Simulation summary

InPtI$_{7}$ [P-1, #2], spin-unpolarized / r2SCAN+rVV10 / E$_{form}$ -0.31 eV per atom
WVCN [R3m, #160] / PBEsol / DOS near E$_{F}$ (about ±0.2 eV) 0.441 states/eV per atom / average electron speed at the Fermi level 4.608 10⁵ m/s / free-carrier plasma energy averaged over all directions 5.307 eV / ħω_p,ab 6.164 eV / ħω_p,c 2.918 eV / ⟨ρλ⟩ (orientational average) 8.905 10⁻¹⁶ Ω m²
BeIr$_{2}$ScB [I4mm, #107] / r²SCAN / volume 13.1 Å^3/atom
Rh$_{3}$BaP$_{3}$ [Fmmm, #69] / PBEsol / theoretical band gap 0.00 eV
Sr3Cu2O6 [I4/mmm] / r²SCAN / E$_{form}$ -1.98 eV per atom
chalcopyrite SnCdAs$_{2}$ / PBEsol / density ρ 5.639 g/cc / mean NN distance 2.629 angstrom / unit-cell parameter a 6.111 angstrom / cell length c 12.02 angstrom / mean Sn-site bond distance (CN = 4) 2.626 angstrom [expt.: density 5.72 g/cm³ (chalcopyrite), a = 6.094, c = 11.918 Å (chalcopyrite, x-ray diffraction)]
TlLiK$_{2}$F$_{6}$ [I4/m, #87] / r²SCAN / E$_{form}$ -2.69 eV per atom
CrCs$_{2}$O$_{3}$ [Cmcm, #63], double counting: following, kelvin: 600 / PBEsol+DMFT at 600 K / proportion of states on the magnetic ions at that gap's poorer edge 67 %
LaNa$_{3}$I$_{3}$Br$_{3}$ [P2$_{1}$/c, #14] / r2SCAN+rVV10 / density ρ 4.21 g/cc / cohesive energy E$_{c}$ 3.39 eV per atom
ZnSeS$_{2}$ [Ama2, #40] / HSE06 / theoretical band gap 1.77 eV
PbGeBr$_{2}$Cl$_{2}$ [Pm, #6] / optB86b-vdW / volume 30.7 Å^3/atom
NaZnP [F-43m] / PET-OMat-S (machine-learned potential) / polycrystalline longitudinal sound velocity 4.468 km s⁻¹ / transverse wave speed c$_{T}$ in a polycrystalline solid 2.179 km s⁻¹ / Θ$_{D}$ (elastic) 271.6 K